Q: What does HSE06 give for orthorhombic KNaTe (Pnma)?
A: The calculated Eg^dir is 2.82 eV.

Q: What does HSE06 give for monoclinic HfSeS2 (Pm)?
A: The calculated Eg^dir is 1.39 eV.

Task: estimate the HSE06 result for monoclinic TaReTe4 (Pc).
Answer: calculated Eg^dir 1.18 eV

Task: estimate the HSEsol result for TlAlSe2 (I-4m2).
Answer: calculated Eg^dir 2.31 eV, mass per unit volume 6.38 g/cm3 and energy above the convex hull of competing phases 58 meV per atom

Task: estimate the HSE06 result for RbLa3O4F2 (P-3m1).
Answer: calculated Eg^dir 5.06 eV

As measured, K2CO3 (P21/c) has a density of 2.43 g/cm³ (298 K).
Q: What does r²SCAN0 give for β-K2CO3 (C2/c)?
A: The calculated Eg^dir is 6.86 eV and the mass per unit volume is 2.49 g/cm3.

Q: What does HSE06 give for monoclinic potassium dititanate (K2Ti2O5) (C2/m)?
A: The calculated Eg^dir is 5.06 eV.

Task: estimate the HSE06 result for SrAlSiN3 (P21).
Answer: calculated Eg^dir 4.76 eV

Q: What does HSE06 give for monoclinic NbS2Br2 (C2/m)?
A: The calculated Eg^dir is 2.37 eV.

Task: estimate the HSE06 result for Hf5Sn2Te3Se9 (Pm).
Answer: calculated Eg^dir 0.98 eV

Q: What does r²SCANh give for triclinic ScCrF5 (P-1)?
A: The calculated Eg^dir is 3.97 eV and the mass per unit volume is 3.09 g/cm3.

Task: estimate the HSE06 result for triclinic LuBi(BO3)2 (P-1).
Answer: calculated Eg^dir 5.74 eV

Q: What does HSE06 give for rhombohedral PbPtF6 (R-3)?
A: The calculated Eg^dir is 4.46 eV.

Q: What does HSE06+D3 give for tetragonal Pb2BiO4Cl (P4mm)?
A: The calculated Eg^dir is 1.84 eV and the mass per unit volume is 9.35 g/cm3.

Task: estimate the PBEsol result for cubic Ag2ZnBr4 (Fd-3m).
Answer: calculated Eg^dir 1.17 eV

Q: What does HSE06 give for double perovskite Rb2NaInF6?
A: The calculated Eg^dir is 7.80 eV.